DFT results

| formula | symmetry | case | functional | remark | average electron effective mass [m₀] |
|---|---|---|---|---|---|
| monoclinic Na₂S₃ | C2/c | - | r2SCAN | - | 0.99 |
| orthorhombic AuLi₃Se₂ | Ibam | - | r2SCAN | - | 0.46 |
| orthorhombic F₄RbSc | Cmcm | - | r2SCAN | - | 2.00 |
| cubic AgCl₆Cs₂Ru | Fm-3m | - | r2SCAN+rVV10 | - | 12.00 |
| rhombohedral LaO₁₂Sr₃Ta₃ | R3m | - | r2SCAN | - | 1.60 |
| In2Ga3Al3N8 | P3m1 | - | PBEsol | - | 0.18 |
| ZnHF | Pmn21 | - | PBEsol | - | 0.31 |
| Ag3AsS4 | Pmn21 | +2% biaxial strain in the (100) plane, other dimensions held | PBEsol | doubtful: the gap is so narrow that the bands may be inverted | 0.07 |
| monoclinic IrNaO₈S₂ | C2/m | - | r2SCAN | - | 1.90 |
| monoclinic Al₃B₄EuO₁₂ | C2 | - | r2SCAN | - | 30.00 |
| orthorhombic GdLa₂O₇Sb | Imma | - | r2SCAN | - | 0.56 |
| Ba2InO3Br | P4/nmm | - | r2SCAN | - | 0.38 |